Formula; Symmetry; Method; Result
CuNi₂Gd₂; Immm; r²SCAN; "unscreened plasma energy of free electrons 3.82 eV; least unscreened plasma energy over polarisations 3.37 eV; lowest plasmon 12.89 eV; plasmonic quality −ε1/ε2 at 633 nm 0.06; sunlight absorbed by an opaque piece 42 %; daylight through a 10 nm film 23 %"
GaZn₃Au₇; C2/m; r²SCAN; "unscreened plasma energy of free electrons 6.49 eV; least unscreened plasma energy over polarisations 5.94 eV; plasmonic quality −ε1/ε2 at 633 nm 1.3; sunlight absorbed by an opaque piece 22 %; daylight through a 10 nm film 25 %; width of hyperbolic range 0.00 eV"
Pt₂Sr₂Si; C2/c; r²SCAN; "unscreened plasma energy of free electrons 2.84 eV; least unscreened plasma energy over polarisations 1.53 eV; lowest plasmon 12.31 eV; sunlight absorbed by an opaque piece 48 %; daylight through a 10 nm film 32 %; width of hyperbolic range 0.10 eV"
NbS₄I; C2/c; r2SCAN+rVV10; "unscreened plasma energy of free electrons 2.03 eV; least unscreened plasma energy over polarisations 0.17 eV; lowest plasmon 20.35 eV; sunlight absorbed by an opaque piece 66 %; daylight through a 10 nm film 80 %; width of hyperbolic range 1.45 eV"
Rh₅HfSc₂Si₂; P4/mbm; r²SCAN; "unscreened plasma energy of free electrons 4.24 eV; least unscreened plasma energy over polarisations 1.57 eV; lowest plasmon 18.40 eV; sunlight absorbed by an opaque piece 45 %; daylight through a 10 nm film 30 %; width of hyperbolic range 0.00 eV"
Zn₂Pd₃Ti; P4/mmm; r²SCAN; "unscreened plasma energy of free electrons 4.77 eV; least unscreened plasma energy over polarisations 4.54 eV; lowest plasmon 11.30 eV; plasmonic quality −ε1/ε2 at 633 nm 0.30; sunlight absorbed by an opaque piece 39 %; daylight through a 10 nm film 28 %"
In₄ZnCa₅; P4/mmm; r²SCAN; "unscreened plasma energy of free electrons 5.83 eV; least unscreened plasma energy over polarisations 5.31 eV; lowest plasmon 11.43 eV; plasmonic quality −ε1/ε2 at 633 nm 0.67; sunlight absorbed by an opaque piece 32 %; daylight through a 10 nm film 36 %"
In₆Pd₆Ca; Immm; r²SCAN; "unscreened plasma energy of free electrons 4.48 eV; least unscreened plasma energy over polarisations 3.45 eV; lowest plasmon 11.62 eV; plasmonic quality −ε1/ε2 at 633 nm 0.48; sunlight absorbed by an opaque piece 34 %; daylight through a 10 nm film 29 %"
Ga₂Pd₃S₂; R3̄m; r²SCAN; "unscreened plasma energy of free electrons 3.17 eV; lowest plasmon 17.27 eV; plasmonic quality −ε1/ε2 at 633 nm 0.06; sunlight absorbed by an opaque piece 46 %; daylight through a 10 nm film 41 %; width of hyperbolic range 0.00 eV"
SnAs₂; Pa3̄; r2SCAN+rVV10; "unscreened plasma energy of free electrons 3.06 eV; lowest plasmon 16.63 eV; sunlight absorbed by an opaque piece 50 %; daylight through a 10 nm film 19 %; mean interband ε2 from 800 to 2500 nm 17"
Bi₄Pt; C2/c; r2SCAN+rVV10; "unscreened plasma energy of free electrons 3.27 eV; least unscreened plasma energy over polarisations 2.92 eV; lowest plasmon 13.94 eV; plasmonic quality −ε1/ε2 at 633 nm 0.04; sunlight absorbed by an opaque piece 39 %; daylight through a 10 nm film 18 %"
Zn₄ZrMg₂; Immm; r²SCAN; "unscreened plasma energy of free electrons 4.63 eV; least unscreened plasma energy over polarisations 3.51 eV; lowest plasmon 13.65 eV; plasmonic quality −ε1/ε2 at 633 nm 0.25; sunlight absorbed by an opaque piece 35 %; daylight through a 10 nm film 21 %"
Sn₂Ta; Fddd; r²SCAN; "unscreened plasma energy of free electrons 3.64 eV; least unscreened plasma energy over polarisations 3.25 eV; lowest plasmon 16.70 eV; sunlight absorbed by an opaque piece 45 %; daylight through a 10 nm film 22 %; width of hyperbolic range 0.00 eV"
AlSc₂; P6₃/mmc; r²SCAN; "unscreened plasma energy of free electrons 2.96 eV; least unscreened plasma energy over polarisations 2.67 eV; lowest plasmon 13.82 eV; plasmonic quality −ε1/ε2 at 633 nm 0.14; sunlight absorbed by an opaque piece 47 %; daylight through a 10 nm film 34 %"
GaIr₂Mg₃Y₃; P6̄2m; r²SCAN; "unscreened plasma energy of free electrons 3.42 eV; least unscreened plasma energy over polarisations 2.71 eV; lowest plasmon 13.42 eV; plasmonic quality −ε1/ε2 at 633 nm 0.20; sunlight absorbed by an opaque piece 39 %; daylight through a 10 nm film 21 %"
Y2Pt6Ga; C2/m; r²SCAN; "unscreened plasma energy of free electrons 3.85 eV; least unscreened plasma energy over polarisations 3.55 eV; lowest plasmon 12.78 eV; plasmonic quality −ε1/ε2 at 633 nm 0.04; sunlight absorbed by an opaque piece 42 %; daylight through a 10 nm film 19 %"
Zn₆CuPt₂; C2/m; r²SCAN; "unscreened plasma energy of free electrons 6.48 eV; least unscreened plasma energy over polarisations 5.98 eV; lowest plasmon 14.92 eV; plasmonic quality −ε1/ε2 at 633 nm 0.59; sunlight absorbed by an opaque piece 30 %; daylight through a 10 nm film 25 %"
Au₃La; Fm3̄m; r²SCAN; "unscreened plasma energy of free electrons 4.75 eV; lowest plasmon 11.45 eV; plasmonic quality −ε1/ε2 at 633 nm 1.1; sunlight absorbed by an opaque piece 35 %; daylight through a 10 nm film 35 %; mean interband ε2 from 800 to 2500 nm 38"
Ca2Ag4GaAl3; P-4m2; r²SCAN; "unscreened plasma energy of free electrons 5.85 eV; least unscreened plasma energy over polarisations 4.48 eV; lowest plasmon 11.12 eV; plasmonic quality −ε1/ε2 at 633 nm 1.4; sunlight absorbed by an opaque piece 23 %; daylight through a 10 nm film 36 %"
CrNdAsO; P4/nmm; r²SCAN; "unscreened plasma energy of free electrons 2.49 eV; least unscreened plasma energy over polarisations 0.54 eV; lowest plasmon 14.93 eV; sunlight absorbed by an opaque piece 66 %; daylight through a 10 nm film 64 %; width of hyperbolic range 0.29 eV"
In₂Zn₂Mg₃; C2/m; r²SCAN; "unscreened plasma energy of free electrons 7.50 eV; least unscreened plasma energy over polarisations 6.79 eV; lowest plasmon 11.46 eV; plasmonic quality −ε1/ε2 at 633 nm 0.79; sunlight absorbed by an opaque piece 19 %; daylight through a 10 nm film 14 %"
Al₂Ga₃Ag; C2/m; r²SCAN; "unscreened plasma energy of free electrons 7.26 eV; least unscreened plasma energy over polarisations 6.52 eV; lowest plasmon 13.78 eV; plasmonic quality −ε1/ε2 at 633 nm 1.8; sunlight absorbed by an opaque piece 13 %; daylight through a 10 nm film 10 %"
Ta3NbV8; P3m1; r²SCAN; "unscreened plasma energy of free electrons 2.57 eV; least unscreened plasma energy over polarisations 2.31 eV; lowest plasmon 9.95 eV; sunlight absorbed by an opaque piece 37 %; daylight through a 10 nm film 10 %; width of hyperbolic range 0.00 eV"
La3MgSn12; P4/mmm; r²SCAN; "unscreened plasma energy of free electrons 5.53 eV; least unscreened plasma energy over polarisations 5.48 eV; lowest plasmon 13.36 eV; plasmonic quality −ε1/ε2 at 633 nm 1.0; sunlight absorbed by an opaque piece 22 %; daylight through a 10 nm film 19 %"
NiAl3; Pnma; r²SCAN; "unscreened plasma energy of free electrons 4.94 eV; least unscreened plasma energy over polarisations 4.66 eV; lowest plasmon 17.51 eV; plasmonic quality −ε1/ε2 at 633 nm 0.21; sunlight absorbed by an opaque piece 36 %; daylight through a 10 nm film 16 %"
Al₄AuAg₃Sr₂; P4̄m2; r²SCAN; "unscreened plasma energy of free electrons 5.29 eV; least unscreened plasma energy over polarisations 4.18 eV; lowest plasmon 9.62 eV; plasmonic quality −ε1/ε2 at 633 nm 0.98; sunlight absorbed by an opaque piece 28 %; daylight through a 10 nm film 33 %"
Ga₄ZnPd₃Ca₂; P4̄m2; r²SCAN; "unscreened plasma energy of free electrons 5.52 eV; least unscreened plasma energy over polarisations 4.41 eV; lowest plasmon 12.15 eV; plasmonic quality −ε1/ε2 at 633 nm 1.6; sunlight absorbed by an opaque piece 25 %; daylight through a 10 nm film 39 %"
Pd₃La₂As; Fmmm; r²SCAN; "unscreened plasma energy of free electrons 2.14 eV; least unscreened plasma energy over polarisations 1.22 eV; lowest plasmon 10.56 eV; sunlight absorbed by an opaque piece 48 %; daylight through a 10 nm film 29 %; width of hyperbolic range 0.00 eV"
Ag₅Y; F4̄3m; r²SCAN; "unscreened plasma energy of free electrons 3.99 eV; lowest plasmon 9.01 eV; plasmonic quality −ε1/ε2 at 633 nm 0.73; sunlight absorbed by an opaque piece 33 %; daylight through a 10 nm film 35 %; mean interband ε2 from 800 to 2500 nm 43"
La₄NTeSe₂; Cmcm; r2SCAN+rVV10; "unscreened plasma energy of free electrons 2.19 eV; least unscreened plasma energy over polarisations 1.66 eV; lowest plasmon 12.02 eV; sunlight absorbed by an opaque piece 62 %; daylight through a 10 nm film 70 %; width of hyperbolic range 0.00 eV"
Ga₃NiZr₃; C2/m; r²SCAN; "unscreened plasma energy of free electrons 2.58 eV; least unscreened plasma energy over polarisations 2.00 eV; lowest plasmon 15.92 eV; sunlight absorbed by an opaque piece 47 %; daylight through a 10 nm film 31 %; width of hyperbolic range 0.00 eV"
Zn₅Pd₃Sr₂; Ibam; r²SCAN; "unscreened plasma energy of free electrons 4.35 eV; least unscreened plasma energy over polarisations 3.86 eV; lowest plasmon 10.80 eV; plasmonic quality −ε1/ε2 at 633 nm 1.2; sunlight absorbed by an opaque piece 28 %; daylight through a 10 nm film 36 %"